First-principles data

Sr-Pd-Ga compound SrPdGa3 (Cmcm, orthorhombic) / r2SCAN / nearest neighbours (Pd–Ga): 2.52 Å / nearest neighbours (Sr–Ga): 3.19 Å
hafnium titanium gallium carbide Hf4Ti2Ga3C3 (C2/c, monoclinic) / r2SCAN / nearest neighbours (Ti–C): 2.14 Å / nearest neighbours (Hf–C): 2.25 Å / nearest neighbours (Ti–Ga): 2.83 Å
lanthanum rhodium palladium silicide La2Rh2PdSi3 (Amm2, orthorhombic) / r2SCAN / nearest neighbours (Rh–Si): 2.42 Å / nearest neighbours (Si–Si): 2.45 Å / nearest neighbours (Pd–Si): 2.49 Å / nearest neighbours (La–Pd): 3.16 Å / nearest neighbours (La–Si): 3.17 Å
PbBiO2At (I4mm, tetragonal) / r2SCAN / nearest neighbours (Bi–O): 2.29 Å / nearest neighbours (Pb–O): 2.41 Å / nearest neighbours (Bi–At): 3.66 Å
Pd-Pt-In compound Pd2Pt3In2 (C2/m, monoclinic) / r2SCAN / nearest neighbours (Pt–In): 2.75 Å / nearest neighbours (Pd–Pd): 2.80 Å / nearest neighbours (Pt–Pt): 2.81 Å
Sc-Hg-Tl compound Sc2HgTl (Fm-3m, cubic) / r2SCAN / nearest neighbours (Sc–Hg): 3.06 Å / nearest neighbours (Sc–Tl): 3.06 Å
B2 ScCd (Pm-3m) / r2SCAN / nearest neighbours (Sc–Cd): 3.05 Å
Y-Cu-Ga compound YCu8Ga4 (I4/mmm, tetragonal) / r2SCAN / nearest neighbours (Cu–Cu): 2.46 Å / nearest neighbours (Cu–Ga): 2.47 Å / nearest neighbours (Y–Cu): 3.01 Å
Tl2CeGeSe4 (P2/m, monoclinic) / r2SCAN+rVV10 / nearest neighbours (Ce–Se): 2.82 Å / nearest neighbours (Ge–Se): 2.82 Å / nearest neighbours (Tl–Se): 3.26 Å
calcium palladium nitride Ca3PdN (Pmma, orthorhombic) / r2SCAN / nearest neighbours (Ca–N): 2.31 Å / nearest neighbours (Pd–Pd): 2.88 Å
copper molybdenum oxide Cu2MoO4 (Fddd, orthorhombic) / r2SCAN / nearest neighbours (Mo–O): 1.78 Å / nearest neighbours (Cu–O): 1.81 Å
Ca-In-Sn compound Ca2InSn5 (Pbam, orthorhombic) / r2SCAN / nearest neighbours (In–Sn): 3.30 Å / nearest neighbours (Ca–Sn): 3.33 Å
C9H6O4Zn (P21/c, monoclinic) / r2SCAN+rVV10 / nearest neighbours (H–C): 1.08 Å / nearest neighbours (C–O): 1.26 Å / nearest neighbours (C–C): 1.39 Å / nearest neighbours (Zn–O): 1.91 Å
Li2CoOF3 (P41, tetragonal) / r2SCAN+U / nearest neighbours (Co–O): 1.77 Å / nearest neighbours (Li–F): 1.88 Å
Bi5O2S5 (C2/m, monoclinic) / r2SCAN / nearest neighbours (Bi–O): 2.34 Å / nearest neighbours (Bi–S): 2.65 Å
Ag-Zn compound Ag7Zn5 (C2/m, monoclinic) / r2SCAN / nearest neighbours (Zn–Zn): 2.68 Å / nearest neighbours (Ag–Zn): 2.71 Å
W-Ir-Pt compound WIr2Pt (Ama2, orthorhombic) / r2SCAN / nearest neighbours (Ir–Ir): 2.70 Å / nearest neighbours (Ir–Pt): 2.71 Å / nearest neighbours (W–Ir): 2.72 Å
hafnium molybdenum silicide Hf2MoSi2 (P4/mbm, tetragonal) / r2SCAN / nearest neighbours (Si–Si): 2.40 Å / nearest neighbours (Mo–Si): 2.62 Å / nearest neighbours (Hf–Si): 2.64 Å
Yb2O2Se (P-3m1, trigonal) / r2SCAN / nearest neighbours (Yb–O): 2.23 Å / nearest neighbours (Yb–Se): 2.96 Å
Cs2Cu2Sb2Se5 (P-1, triclinic) / r2SCAN+rVV10 / nearest neighbours (Cu–Se): 2.41 Å / nearest neighbours (Sb–Se): 2.52 Å / nearest neighbours (Cs–Se): 3.50 Å
NH4CdBr3 (Pnma, orthorhombic) / r2SCAN+rVV10 / nearest neighbours (N–H): 1.02 Å / nearest neighbours (H–Br): 2.39 Å / nearest neighbours (Cd–Br): 2.69 Å
lithium platinum bromide Li2PtBr5 (Cmcm, orthorhombic) / r2SCAN+rVV10 / nearest neighbours (Pt–Br): 2.44 Å / nearest neighbours (Li–Br): 2.57 Å
RbRuBrCl6 (P1) / r2SCAN+rVV10 / nearest neighbours (Ru–Cl): 2.28 Å / nearest neighbours (Br–Cl): 2.40 Å / nearest neighbours (Rb–Cl): 3.28 Å
copper iridium fluoride CuIrF6 (P-1, triclinic) / r2SCAN+U / nearest neighbours (Cu–F): 1.90 Å / nearest neighbours (Ir–F): 1.92 Å